DFT results

Q: What does r2SCAN give for AgAuIn$_4$ (P4/mmm, no. 123)?
A: The In 5p orbital occupancy per atom is 2.0 and the indium 5p band centre (filled states only, Fermi level at zero) is -3.39 eV.

Q: What does r2SCAN give for AsCrPd$_5$ (P4/mmm, no. 123)?
A: The Cr 3d orbital occupancy per atom is 4.8, the chromium 3d band centre (filled states only, Fermi level at zero) is -1.61 eV, the Pd 4d orbital occupancy per atom is 9.3, the palladium 4d band centre (filled states only, Fermi level at zero) is -3.04 eV, the As 4s orbital occupancy per atom is 1.6 and the arsenic 4s band centre (filled states only, Fermi level at zero) is -12.30 eV.

Task: estimate the r²SCAN+rVV10 result for C18H36I20N4 (P-1).
Answer: I 5p orbital occupancy per atom 5.0 and band center ε_5p − E$_{VBM}$ of occupied I states -1.77 eV

Q: What does r²SCAN+rVV10 give for C$_{20}$H$_{34}$N$_2$NiO$_{10}$ (P$\bar{1}$, no. 2)?
A: The C 2p orbital occupancy per atom is 2.7, the band center ε_2p − E$_{VBM}$ of occupied C states is -5.78 eV, the O 2p orbital occupancy per atom is 4.7 and the band center ε_2p − E$_{VBM}$ of occupied O states is -4.36 eV.

Task: estimate the r²SCAN+rVV10 result for Cl$_4$In (C2/m, no. 12).
Answer: In 5s orbital occupancy per atom 0.8, band center ε_5s − E$_{VBM}$ of occupied In states -6.39 eV, In 5p orbital occupancy per atom 1.4, Cl 3p orbital occupancy per atom 5.3 and band center ε_3p − E$_{VBM}$ of occupied Cl states -2.10 eV

Q: What does r²SCAN+rVV10 give for C$_{12}$H$_{21}$NO (P$\bar{1}$, no. 2)?
A: The N 2p orbital occupancy per atom is 3.6 and the band center ε_2p − E$_{VBM}$ of occupied N states is -2.99 eV.

Q: What does r2SCAN give for IrPt$_{14}$Rh (Amm2, no. 38)?
A: The Rh 4d orbital occupancy per atom is 8.1, the rhodium 4d band centre (filled states only, Fermi level at zero) is -2.84 eV, the Ir 5d orbital occupancy per atom is 7.8, the iridium 5d band centre (filled states only, Fermi level at zero) is -3.30 eV, the Pt 5d orbital occupancy per atom is 8.9 and the platinum 5d band centre (filled states only, Fermi level at zero) is -3.50 eV.

Task: estimate the r²SCAN+U result for AsCa$_2$CrO$_6$ (P2$_1$/m, no. 11).
Answer: O 2p orbital occupancy per atom 5.1 and band center ε_2p − E$_{VBM}$ of occupied O states -3.29 eV

Task: estimate the r2SCAN result for Sr2AuF6 (Cmce).
Answer: Au 5d orbital occupancy per atom 9.1, band center ε_5d − E$_{VBM}$ of occupied Au states -2.59 eV, F 2p orbital occupancy per atom 5.7 and band center ε_2p − E$_{VBM}$ of occupied F states -3.76 eV

Q: What does r2SCAN give for cubic perovskite EuH$_3$Pd?
A: The H 1s orbital occupancy per atom is 1.1 and the hydrogen 1s band centre (filled states only, Fermi level at zero) is -6.05 eV.

Task: estimate the r2SCAN result for InLa$_3$Pt (P2$_1$/m, no. 11).
Answer: In 5s orbital occupancy per atom 1.2, indium 5s band centre (filled states only, Fermi level at zero) -5.24 eV, In 5p orbital occupancy per atom 2.1 and indium 5p band centre (filled states only, Fermi level at zero) -1.50 eV

Task: estimate the r2SCAN result for Bi$_3$CuTi$_5$ (P6$_3$/mcm, no. 193).
Answer: Ti 3d orbital occupancy per atom 3.1, titanium 3d band centre (filled states only, Fermi level at zero) -1.55 eV, Cu 3d orbital occupancy per atom 9.6, copper 3d band centre (filled states only, Fermi level at zero) -3.36 eV, Bi 6s orbital occupancy per atom 1.6 and bismuth 6s band centre (filled states only, Fermi level at zero) -12.00 eV

Q: What does r²SCAN+U give for CsI$_6$In$_2$Pu (P1, no. 1)?
A: The Cs 5p orbital occupancy per atom is 6.0, the band center ε_5p − E$_{VBM}$ of occupied Cs states is -8.51 eV, the In 5s orbital occupancy per atom is 1.9, the band center ε_5s − E$_{VBM}$ of occupied In states is -2.96 eV, the In 5p orbital occupancy per atom is 0.9 and the Pu 6d orbital occupancy per atom is 2.0.

Q: What does r²SCAN+rVV10 give for Se$_2$TbTl (R$\bar{3}$m, no. 166)?
A: The Tl 6s orbital occupancy per atom is 1.9, the band center ε_6s − E$_{VBM}$ of occupied Tl states is -4.98 eV, the Tl 6p orbital occupancy per atom is 0.9, the Tb 5d orbital occupancy per atom is 1.8, the Se 4p orbital occupancy per atom is 4.6 and the band center ε_4p − E$_{VBM}$ of occupied Se states is -2.70 eV.

Task: estimate the r2SCAN result for Ga$_2$La$_3$Mg (P4/mmm, no. 123).
Answer: Ga 4p orbital occupancy per atom 1.9 and gallium 4p band centre (filled states only, Fermi level at zero) -1.45 eV

Task: estimate the r2SCAN result for Au$_2$La$_3$Pd$_3$ (P$\bar{6}$2m, no. 189).
Answer: La 5d orbital occupancy per atom 2.1, lanthanum 5d band centre (filled states only, Fermi level at zero) -2.61 eV, La 4f orbital occupancy per atom 0.2, lanthanum 4f band centre (filled states only, Fermi level at zero) -2.53 eV, Pd 4d orbital occupancy per atom 9.3 and palladium 4d band centre (filled states only, Fermi level at zero) -3.07 eV

Task: estimate the r2SCAN result for VRh6Ir (P4/mmm).
Answer: V 3d orbital occupancy per atom 3.7, vanadium 3d band centre (filled states only, Fermi level at zero) -2.32 eV, Rh 4d orbital occupancy per atom 8.2, rhodium 4d band centre (filled states only, Fermi level at zero) -3.24 eV, Ir 5d orbital occupancy per atom 7.8 and iridium 5d band centre (filled states only, Fermi level at zero) -3.48 eV

Task: estimate the r²SCAN+rVV10 result for BaOTeZn (P3m1, no. 156).
Answer: Ba 5p orbital occupancy per atom 5.9, band center ε_5p − E$_{VBM}$ of occupied Ba states -11.71 eV, Zn 3d orbital occupancy per atom 9.9, band center ε_3d − E$_{VBM}$ of occupied Zn states -6.33 eV, O 2p orbital occupancy per atom 5.4 and band center ε_2p − E$_{VBM}$ of occupied O states -1.91 eV

Task: estimate the r²SCAN+rVV10 result for Cs$_2$Ge$_2$Hg$_3$S$_8$ (P$\bar{1}$, no. 2).
Answer: Ge 4p orbital occupancy per atom 2.2, S 3p orbital occupancy per atom 4.8 and band center ε_3p − E$_{VBM}$ of occupied S states -1.91 eV

Q: What does r²SCAN+rVV10 give for AgBa$_4$BrI$_2$ (P2/m, no. 10)?
A: The Ag 4d orbital occupancy per atom is 9.9, the silver 4d band centre (filled states only, Fermi level at zero) is -4.97 eV, the Ba 5p orbital occupancy per atom is 6.0, the barium 5p band centre (filled states only, Fermi level at zero) is -14.88 eV, the I 5p orbital occupancy per atom is 5.7 and the iodine 5p band centre (filled states only, Fermi level at zero) is -5.39 eV.

Q: What does r²SCAN+U+rVV10 give for cobalt(II) tetrachloroaluminate (C2/c, no. 15)?
A: The Co 3d orbital occupancy per atom is 7.2, the band center ε_3d − E$_{VBM}$ of occupied Co states is -2.93 eV, the Al 3p orbital occupancy per atom is 1.5, the Cl 3p orbital occupancy per atom is 5.5 and the band center ε_3p − E$_{VBM}$ of occupied Cl states is -1.76 eV.

Task: estimate the r2SCAN result for La3Ni7Ga2 (R-3m).
Answer: La 5d orbital occupancy per atom 2.5, lanthanum 5d band centre (filled states only, Fermi level at zero) -2.59 eV, La 4f orbital occupancy per atom 0.2, lanthanum 4f band centre (filled states only, Fermi level at zero) -1.77 eV, Ni 3d orbital occupancy per atom 8.8 and nickel 3d band centre (filled states only, Fermi level at zero) -1.92 eV

Task: estimate the r2SCAN result for GaLa$_6$Sn$_2$ (P$\bar{6}$2m, no. 189).
Answer: La 5d orbital occupancy per atom 2.1, lanthanum 5d band centre (filled states only, Fermi level at zero) -1.24 eV, La 4f orbital occupancy per atom 0.1, lanthanum 4f band centre (filled states only, Fermi level at zero) -0.89 eV, Ga 4s orbital occupancy per atom 1.2 and gallium 4s band centre (filled states only, Fermi level at zero) -5.67 eV

Q: What does r2SCAN give for AmO$_7$Ta$_2$ (C2/m, no. 12)?
A: The Am 6d orbital occupancy per atom is 1.2, the band center ε_6d − E$_{VBM}$ of occupied Am states is -3.85 eV, the Am 5f orbital occupancy per atom is 5.9, the band center ε_5f − E$_{VBM}$ of occupied Am states is -1.33 eV, the Ta 5d orbital occupancy per atom is 2.3 and the band center ε_5d − E$_{VBM}$ of occupied Ta states is -4.56 eV.

Q: What does r²SCAN+rVV10 give for Sr2BiAlTe5 (Cmc21)?
A: The Bi 6s orbital occupancy per atom is 2.0, the band center ε_6s − E$_{VBM}$ of occupied Bi states is -10.43 eV, the Bi 6p orbital occupancy per atom is 2.5, the Al 3p orbital occupancy per atom is 1.9, the Te 5s orbital occupancy per atom is 1.8 and the band center ε_5s − E$_{VBM}$ of occupied Te states is -10.36 eV.

Task: estimate the r²SCAN+rVV10 result for Cl$_6$NaPaTl (P$\bar{3}$1c, no. 163).
Answer: Cl 3p orbital occupancy per atom 5.4 and band center ε_3p − E$_{VBM}$ of occupied Cl states -4.06 eV

Task: estimate the r2SCAN result for AlAu$_2$La$_6$ (Immm, no. 71).
Answer: La 5d orbital occupancy per atom 2.2, lanthanum 5d band centre (filled states only, Fermi level at zero) -1.39 eV, La 4f orbital occupancy per atom 0.1, lanthanum 4f band centre (filled states only, Fermi level at zero) -1.29 eV, Au 5d orbital occupancy per atom 9.5 and gold 5d band centre (filled states only, Fermi level at zero) -5.16 eV

Q: What does r2SCAN give for EuGa$_2$ (P6/mmm, no. 191)?
A: The Ga 4p orbital occupancy per atom is 2.2 and the gallium 4p band centre (filled states only, Fermi level at zero) is -2.26 eV.

Task: estimate the r2SCAN result for AgAuCa$_6$ (I4/mmm, no. 139).
Answer: Ag 4d orbital occupancy per atom 9.9, silver 4d band centre (filled states only, Fermi level at zero) -5.09 eV, Au 5d orbital occupancy per atom 9.9 and gold 5d band centre (filled states only, Fermi level at zero) -4.60 eV

Task: estimate the r²SCAN+U result for Ni5FeO4(BO3)2 (Pmc21).
Answer: O 2p orbital occupancy per atom 5.1 and band center ε_2p − E$_{VBM}$ of occupied O states -3.89 eV

Q: What does r2SCAN give for Fr3GaF6 (Fm-3m)?
A: The Ga 4s orbital occupancy per atom is 0.4, the band center ε_4s − E$_{VBM}$ of occupied Ga states is -4.33 eV, the Ga 4p orbital occupancy per atom is 0.6, the band center ε_4p − E$_{VBM}$ of occupied Ga states is -2.43 eV, the F 2p orbital occupancy per atom is 5.7 and the band center ε_2p − E$_{VBM}$ of occupied F states is -0.96 eV.

Q: What does r2SCAN give for Au$_7$Pd$_4$Zr (P$\bar{1}$, no. 2)?
A: The Zr 4d orbital occupancy per atom is 2.8, the zirconium 4d band centre (filled states only, Fermi level at zero) is -3.55 eV, the Pd 4d orbital occupancy per atom is 9.4, the palladium 4d band centre (filled states only, Fermi level at zero) is -2.53 eV, the Au 5d orbital occupancy per atom is 9.7 and the gold 5d band centre (filled states only, Fermi level at zero) is -4.54 eV.